DFT results

LaPd₆Si₃ (P2₁/c) | r2SCAN meta-GGA | net magnetic moment 0.00 μB per atom
Ag₅F₈ (C2/m) | r2SCAN meta-GGA | elastic constant (C44) 6.5 GPa | elastic constant (C55) 10.3 GPa | elastic constant (C66) 2.9 GPa | elastic constant (C15) -0.2 GPa | elastic constant (C25) 0.7 GPa | elastic constant (C35) 6.7 GPa